formula & space group & method & K0 [GPa] \\
\hline
MnPd6Ge & P4/mmm, tetragonal & DFT (r2SCAN) & 168 \\